Calculated properties

- Mg<sub>2</sub>InTaO<sub>6</sub> (R3): r2SCAN meta-GGA energy above the ground-state hull 21 meV atom⁻¹, E<sub>coh</sub> 5.85 eV atom⁻¹, density 6.53 g cm⁻³, formation energy with SOC -2.763 eV atom⁻¹
- GdAl3(BO3)4 (R32): r2SCAN meta-GGA effective density of states for holes at T = 300 K 2.2e+21 cm⁻³, valence-band separation E<sub>v1</sub> − E<sub>v2</sub> within the VBM spin channel 0.07 eV, depth of the opposite-spin valence-band top below the VBM 0.01 eV
- Zr<sub>6</sub>MnBi<sub>2</sub> (P-62m): r2SCAN meta-GGA shear modulus μ 51 GPa, elastic modulus 132 GPa
- CoPt<sub>3</sub>O<sub>8</sub> (R-3m): r2SCAN+rVV10 shifted to the HSE06 gap theoretical offset of the absorption onset above the band gap 0.00 eV, threshold energy for direct absorption of 10 per micrometer 2.17 eV, optical absorption coefficient for vertical transitions at a wavelength of 589 nm 0.00 per μm, theoretical maximum power conversion efficiency of a 0.5 μm thick solar cell from direct absorption 19.5 %
- La2Pd3AuSb4 (C222), Si substituting for Sb (site 2 of 3), 1 in 12: r2SCAN+SOC (remark: doubtful: it includes the strain energy of another functional's geometry) substitutional energy -0.07 eV
- Zn<sub>0.3125</sub>Mg<sub>0.6875</sub>S/MgS heterojunction (substrate: GaAs(001)): HSE06 with spin–orbit coupling ΔE<sub>c</sub> (second layer relative to the first layer) 0.204 eV, ΔE<sub>v</sub> (first layer relative to the second layer) 0.397 eV, theoretical energy gap of the first layer 3.933 eV, theoretical energy gap of the second layer 4.534 eV
- Ta<sub>4</sub>Nb<sub>5</sub>W<sub>2</sub> (P-1): r2SCAN meta-GGA principal component of the electric field gradient at the tungsten site -4.87 ×10²¹ V/m², (V<sub>xx</sub> − V<sub>yy</sub>)/V<sub>zz</sub> at the W site 0.84
- Sr2CuAu3Sn4 (P-4m2): r2SCAN meta-GGA principal component of the electric field gradient at the strontium site 2.13 ×10²¹ V/m², (V<sub>xx</sub> − V<sub>yy</sub>)/V<sub>zz</sub> at the Sr site 0.01, unsigned quadrupole coupling constant (QCC) of Sr 15.7 MHz, highest ν<sub>NQR</sub>(Sr) 2.62 MHz, principal component of the electric field gradient at the copper site -1.05 ×10²¹ V/m², (V<sub>xx</sub> − V<sub>yy</sub>)/V<sub>zz</sub> at the Cu site 0.00
- Ga<sub>8</sub>BiAs<sub>7</sub> (F-43m), at T = 300 K: r2SCAN meta-GGA third- to second-order force ratio F<sub>3</sub>/F<sub>2</sub> in percent at classical thermal displacements 16, four-phonon percentage of the total scattering rate of heat-carrying phonons 9
- Sr<sub>2</sub>Ru<sub>7</sub>O<sub>18</sub> (P-1): r2SCAN meta-GGA energy above the ground-state hull 15 meV atom⁻¹, E<sub>coh</sub> 5.15 eV atom⁻¹, density 6.16 g cm⁻³
- VIr on ZnO(000-1): r2SCAN meta-GGA interfacial energy γ -0.44 J/m2
- LaIr (Pnma): r2SCAN meta-GGA cell volume per atom 24.0 Å³ per atom
- Cd2B2O5 (P-1), (10-2) surface: r2SCAN meta-GGA surface ionization potential 6.20 eV
- Ba<sub>2</sub>YSe<sub>3</sub> (P-3m1): r2SCAN+rVV10 volume-normalised absorption cross-section of a small spherical particle in water over 400–700 nm 2.4 μm²/μm³, volume-normalised absorption cross-section of a small spherical particle in water over 700–1350 nm 27 μm²/μm³
- ScPd<sub>2</sub>In<sub>3</sub> (Pmc2<sub>1</sub>): r2SCAN meta-GGA average Sc Bader charge 1.59 e, average Pd Bader charge -1.13 e, average In Bader charge 0.22 e
- W<sub>6</sub>PCl<sub>17</sub> (C2), at T = 300 K: r2SCAN+U+rVV10 frequency below which phonons contribute 50% of κ<sub>L</sub> 20 cm^-1, frequency below which phonons contribute 90% of κ<sub>L</sub> 47 cm^-1
- C<sub>22</sub>H<sub>8</sub>F<sub>14</sub>N<sub>2</sub>O<sub>4</sub> (P-1): r2SCAN+rVV10 splitting of the top two valence bands 0.06 eV
- lithium nitridoferrate(II) (P-1): r2SCAN meta-GGA Pugh ratio (K/G) 1.97, v<sub>l</sub> 6.19 km s⁻¹, sound velocity v<sub>T</sub> (shear mode) 3.40 km s⁻¹, average sound velocity 3.79 km s⁻¹, Debye temperature T<sub>D</sub> 494 K, theoretical minimum κ<sub>L</sub> 1.4 W/(m K)
- Hf<sub>2</sub>TiBi<sub>2</sub> (Cmc2<sub>1</sub>): r2SCAN meta-GGA N_5d(E<sub>F</sub>) of Hf in states/(eV·Hf atom) 0.69, N_3d(E<sub>F</sub>) of Ti in states/(eV·Ti atom) 1.18, N_6s(E<sub>F</sub>) of Bi in states/(eV·Bi atom) 0.015, N_6p(E<sub>F</sub>) of Bi in states/(eV·Bi atom) 0.20
- CrFe<sub>5</sub>Ir<sub>6</sub> (Immm): r2SCAN meta-GGA principal component of the electric field gradient at the chromium site 2.11 ×10²¹ V/m², (V<sub>xx</sub> − V<sub>yy</sub>)/V<sub>zz</sub> at the Cr site 0.92, unsigned quadrupole coupling constant (QCC) of Cr 7.65 MHz, highest ν<sub>NQR</sub>(Cr) 4.33 MHz
- RbAg3ZrS4 (P-43m): HSE06 hybrid DFT theoretical minimum direct band gap 3.13 eV, theoretical E<sub>g</sub> (with SOC) 2.33 eV
- K2MnSnF6 (R-3): r2SCAN+U electron density-of-states effective mass 1.3 mₑ, conduction band effective density of states N<sub>c</sub> at 300 K 3.9e+19 cm⁻³, spacing of the two lowest conduction bands in the spin channel of the CBM 0.44 eV, hole eff. mass 2.5 mₑ, m<sub>h</sub>* (DOS) 4.8 mₑ, effective density of states for holes at T = 300 K 2.7e+20 cm⁻³
- strontium aluminum fluoride (P2<sub>1</sub>/c), interstitial aluminum (Al<sub>i</sub>): r2SCAN with HSE06 band edges (remark: further charges may be stable) (3+/+) defect level above the top of the valence band 6.66 eV, (3+/+) defect level below the bottom of the conduction band 3.15 eV
- SrLaGa<sub>3</sub>O<sub>7</sub> (Cmm2): r2SCAN meta-GGA energy above the ground-state hull 0.0 meV atom⁻¹, E<sub>coh</sub> 5.53 eV atom⁻¹, density 5.26 g cm⁻³ [expt.: SrLaGa3O7 (P-421m): density = 5.25 g/cm³ (single crystal, 298 K, approximate, pink Er-doped crystal, specific gravity)]
- InGaTe<sub>3</sub> (Cc), electron transport: r2SCAN with spin–orbit coupling (remark: The undoped crystal's own electrons and holes change the coefficient by 10 μV/K or more up to 10¹⁸ per cm³ at 900 K, and the second set's often at heavier doping and lower temperature too. Those values hang on the gap, and on giving electrons and holes the same relaxation time. r2SCAN usually makes a gap too narrow. HSE06 gives these bands a gap of 1.18 eV) largest ratio of power factor to scattering time at 600 K with a thermopower of at least 100 μV/K in magnitude 34 ×10¹⁰ W/(m K² s)
- Ni<sub>3</sub>InN (Pm-3m): r2SCAN meta-GGA principal component of the electric field gradient at the nickel site 2.73 ×10²¹ V/m², (V<sub>xx</sub> − V<sub>yy</sub>)/V<sub>zz</sub> at the Ni site 0.00, unsigned quadrupole coupling constant (QCC) of Ni 10.7 MHz, highest ν<sub>NQR</sub>(Ni) 5.34 MHz, principal component of the electric field gradient at the indium site 0.00 ×10²¹ V/m², principal component of the electric field gradient at the nitrogen site 0.00 ×10²¹ V/m²
- Mg<sub>3</sub>Pd<sub>12</sub>Al (P4/mmm): r2SCAN meta-GGA average Bader volume of Mg 5.4 Å3, average Bader volume of Pd 18.1 Å3, average Bader volume of Al 7.0 Å3
- HgBeSe2 (I-42d): r2SCAN's bands fitted to HSE06's (with spin-orbit coupling) HSE06+SOC band gap of the bands used 1.76 eV
- K<sub>2</sub>PtTe<sub>2</sub> (Immm), (001) surface plane, K termination above PtTe<sub>2</sub>: r2SCAN+rVV10 theoretical band gap at the surface 1.00 eV
- BiFeO<sub>3</sub>(11-20) on Ge(110): r2SCAN+rVV10 shortest nearest-neighbor distance across the interface 1.83 angstrom
- LaRhAl<sub>11</sub> (C2/m): r2SCAN meta-GGA ρλ product along the least favorable axis 18.8 ×10⁻¹⁶ Ω m²
- C<sub>8</sub>H<sub>5</sub>KO<sub>4</sub> (Pca2<sub>1</sub>): r2SCAN+rVV10 shear modulus μ 6.3 GPa, elastic modulus 16.6 GPa, Poisson's ratio σ 0.32, density 1.73 g cm⁻³, bulk modulus (K) 15.3 GPa, Ranganathan–Ostoja-Starzewski anisotropy index 0.84